Simulation summary

When the (110) surface plane of tetragonal IrRu2Si3 (#123) (thickness t = 10.4 Å) is calculated with r2SCAN, the average nearest-neighbor distance ⟨dNN⟩ is 2.451 Å, the vertical distance between the film's topmost and bottommost nuclei is 8.488 Å and the shortest interatomic distance is 2.367 Å.

When the (110) surface plane of tetragonal Hf5Ru4Zn (#123) (thickness t = 9.1 Å) is calculated with r2SCAN, the average nearest-neighbor distance ⟨dNN⟩ is 2.710 Å, the vertical distance between the film's topmost and bottommost nuclei is 6.958 Å and the shortest interatomic distance is 2.616 Å.

We ran r2SCAN on NiCu3Ag2 (P-3m1) (+2% uniaxial strain along [0001], other dimensions held) and found that its average nearest-neighbor distance ⟨dNN⟩ is 2.589 Å, its shortest Ag–neighbor distance in the first coordination shell is 2.691 Å and its maximum first-shell bond length around silver is 2.767 Å.

We ran r2SCAN on MnPt8 (I4/mmm) (+6.75% shear strain between [100] and [001]) and found that its average nearest-neighbor distance ⟨dNN⟩ is 2.692 Å, its shortest Pt–neighbor distance in the first coordination shell is 2.684 Å and its maximum first-shell bond length around platinum is 2.900 Å.